Compound, Space group, Method, Result
V₂Al₅Ge₅, Cmcm, DFT (r2SCAN), NN Al–Ge separation 2.56 Å; NN V–Ge separation 2.57 Å
K8H3Cl4F, R-3m, r²SCAN+rVV10, NN K–F separation 2.79 Å; NN K–H separation 2.85 Å; NN K–Cl separation 3.05 Å